First-principles data

At the PBEsol+DMFT at 600 K with a fixed double counting level, the niobium sulfide Nb3S2 [I4/mmm] shows a magnetic-ion character at the poorer band edge in DMFT, set to 0 if gapless or if a wide band determines the gap of 0.00 %.

At the PBEsol+DMFT at 600 K with a fixed double counting level, monoclinic Cr3Se4 [C2/m] shows a magnetic-ion character at the poorer band edge in DMFT, set to 0 if gapless or if a wide band determines the gap of 0.00 %.

At the r2SCAN+DMFT at 600 K with a fixed double counting level, the iron cobalt aluminum germanide Fe2Co4AlGe [P4/mmm] (double counting: fixed, kelvin: 600) shows a magnetic-ion character at the poorer band edge in DMFT, set to 0 if gapless or if a wide band determines the gap of 0.00 %.

According to r2SCAN+DMFT at 600 K with a fixed double counting, Ti7TaFe8 intermetallic [Pm-3m] (double counting: fixed, bands: r2scan, kelvin: 600) has a magnetic-ion character at the poorer band edge in DMFT, set to 0 if gapless or if a wide band determines the gap of 0.00 %.

According to r2SCAN+DMFT at 600 K with a fixed double counting, Fe3Ge [Pm-3m] has a magnetic-ion character at the poorer band edge in DMFT, set to 0 if gapless or if a wide band determines the gap of 0.00 % and a mean long-time local moment on iron in dynamical mean-field theory of 1.67 μ_B.

According to PBEsol+DMFT at 600 K, SrV4O10 [P-1] has a magnetic-ion character at the poorer band edge in DMFT, set to 0 if gapless or if a wide band determines the gap of 49 %.

According to r2SCAN+DMFT at 600 K with a fixed double counting, the lanthanum manganese germanide LaMn6Ge6 [Cmmm] has a magnetic-ion character at the poorer band edge in DMFT, set to 0 if gapless or if a wide band determines the gap of 0.00 % and a mean long-time local moment on manganese in dynamical mean-field theory of 2.62 μ_B.

At the PBEsol+DMFT at 600 K level, Mn2CrSbO6 [R3] (double counting: following, bands: pbesol, kelvin: 600) shows a magnetic-ion character at the poorer band edge in DMFT, set to 0 if gapless or if a wide band determines the gap of 0.00 %.

According to r2SCAN+DMFT at 600 K, the rhodium ruthenium oxide Rh3RuO8 [Immm] (double counting: following, bands: r2scan, kelvin: 600) has a magnetic-ion character at the poorer band edge in DMFT, set to 0 if gapless or if a wide band determines the gap of 0.00 % and a DMFT renormalisation factor Z of 0.00.

According to r2SCAN+DMFT at 600 K with a fixed double counting, the cesium molybdenum telluride CsMo6Te7 [R-3] has a magnetic-ion character at the poorer band edge in DMFT, set to 0 if gapless or if a wide band determines the gap of 0.00 %.

According to PBEsol+DMFT at 600 K with U = 5.7 eV, CrNb6O4 [I4mm] (u: 5.7, double counting: following, bands: pbesol, kelvin: 600) has a magnetic-ion character at the poorer band edge in DMFT, set to 0 if gapless or if a wide band determines the gap of 0.00 %.

At the r2SCAN+DMFT at 600 K with U = 6.3 eV, J = 0.76 eV and a fixed double counting level, VCrAl intermetallic [I4mm] (u: 6.3, j: 0.76, double counting: fixed, bands: r2scan, kelvin: 600) shows a magnetic-ion character at the poorer band edge in DMFT, set to 0 if gapless or if a wide band determines the gap of 0.00 %.

According to PBEsol+DMFT at 600 K with a fixed double counting, LuScVFe3 intermetallic [Cmc21] has a magnetic-ion character at the poorer band edge in DMFT, set to 0 if gapless or if a wide band determines the gap of 0.00 %.

At the r2SCAN+DMFT at 600 K with a fixed double counting level, MnIr4 intermetallic [I4/m] (double counting: fixed, kelvin: 600) shows a magnetic-ion character at the poorer band edge in DMFT, set to 0 if gapless or if a wide band determines the gap of 0.00 %.

According to PBEsol+DMFT at 600 K with a fixed double counting, hexagonal MnNiGa has a magnetic-ion character at the poorer band edge in DMFT, set to 0 if gapless or if a wide band determines the gap of 0.00 %.

At the r2SCAN+DMFT at 600 K with a fixed double counting level, VCrCo2Si2 [Pmn21] shows a magnetic-ion character at the poorer band edge in DMFT, set to 0 if gapless or if a wide band determines the gap of 0.00 %.